First-principles data

compound, symmetry, functional, volume of the unit cell [Å³], number of atoms in the cell, volume per atom [Å³]
intermetallic NiLuZn, "P6̄2m, #189", HISS, 154.2, 9, 17.13